Task: estimate the MACE-MPA-0 (machine-learned potential) result for Pt2Co3 (P-3m1).
Answer: cell volume V (Z = 2) 132.2 Å³ and volume per atom 13.22 Å³

Q: What does SevenNet-0 (machine-learned potential) give for InGaAs2 (I-42d)?
A: The cell volume V is 425.5 Å³ and the number of formula units Z is 4.

Task: estimate the HSE06 result for Cr4NbTa (F-43m).
Answer: cell volume V 323.6 Å³ and number of formula units Z 4

Q: What does r²SCAN give for Ir3Ba2O8 (C2/m)?
A: The cell volume V is 392.5 Å³ and the number of formula units Z is 2.

Q: What does r2SCAN+SOC give for GaIn2N3 (P3m1)?
A: The cell volume V (Z = 1) is 85.04 Å³.

Q: What does r2SCAN+rVV10 give for CaNaHO (P4/nmm)?
A: The cell volume V (16 atoms) is 217.1 Å³.

Task: estimate the PBEsol result for Cs2ZrCl6 (Fm-3m).
Answer: cell volume V 1110 Å³ and number of formula units Z 4

Task: estimate the SevenNet-l3i5+D3(BJ) (machine-learned potential) result for AlGa2Sc3N6 (Cm).
Answer: cell volume V 298.7 Å³, number of atoms in the cell 24 and volume per atom 12.45 Å³

Task: estimate the r2SCAN+rVV10 result for ZnAu2Ni (Pmmm).
Answer: cell volume V (4 atoms) 57.86 Å³ and volume per atom 14.47 Å³

Task: estimate the PBE result for MgCr6Ge6 (P6/mmm).
Answer: cell volume V 183.6 Å³ and number of formula units Z 1

Task: estimate the PBEsol result for Pb2Cd2SeTe3 (R3m).
Answer: cell volume V (hexagonal axes) 907.7 Å³ and number of atoms in the cell 24

Task: estimate the rVV10 result for SbPS (P4/nmm).
Answer: cell volume V 126.6 Å³ and number of formula units Z 2